First-principles data

With r²SCAN, we obtain for orthorhombic Mg8Ni2In3 (Cmmm) a ρλ product along the least favorable axis of 27.2 ×10⁻¹⁶ Ω m².

With r²SCAN, we obtain for monoclinic La2Pd6Sb (C2/m) a ρλ product along the least favorable axis of 23.6 ×10⁻¹⁶ Ω m².

Calculations on orthorhombic ZrPdAu2 (Pmmn) with r²SCAN yield a ρλ product along the least favorable axis of 25.0 ×10⁻¹⁶ Ω m².

Calculations on La2YTe3 (Immm) with r2SCAN+rVV10 yield a ρλ product along the least favorable axis of 18.0 ×10⁻¹⁶ Ω m².